* Sc2Rh5CuB2 in #127: DFT-r2SCAN interband contribution to ε2 at 3 eV 14, interband contribution to ε2 at 5 eV 10
* Sc2Se in P-3m1: DFT-r2SCAN interband contribution to ε2 at 3 eV 8.2, interband contribution to ε2 at 5 eV 7.1
* SrZn2Si2 in #129: DFT-r2SCAN interband contribution to ε2 at 3 eV 23, interband contribution to ε2 at 5 eV 7.0
* CaPd2Al in #166: DFT-r2SCAN interband contribution to ε2 at 3 eV 5.8, interband contribution to ε2 at 5 eV 3.8
* Hf2MnAg in #123: DFT-r2SCAN interband contribution to ε2 at 0.5 eV 58, interband contribution to ε2 at 0.75 eV 35, interband contribution to ε2 at 1 eV 21, interband contribution to ε2 at 1.25 eV 16, interband contribution to ε2 at 1.5 eV 20, interband contribution to ε2 at 2 eV 17
* ordered PdGe0.5Si0.5 in #26: DFT-r2SCAN interband contribution to ε2 at 0.5 eV 49, interband contribution to ε2 at 0.75 eV 29, interband contribution to ε2 at 1 eV 22, interband contribution to ε2 at 1.25 eV 17, interband contribution to ε2 at 1.5 eV 18, interband contribution to ε2 at 2 eV 20
* WRu3 in Pm-3m: DFT-r2SCAN interband contribution to ε2 at 0.5 eV 86, interband contribution to ε2 at 0.75 eV 48, interband contribution to ε2 at 1 eV 63, interband contribution to ε2 at 1.25 eV 48, interband contribution to ε2 at 1.5 eV 56, interband contribution to ε2 at 2 eV 37
* Ba2In7Si in P-4m2: DFT-r2SCAN interband contribution to ε2 at 3 eV 14, interband contribution to ε2 at 5 eV 4.3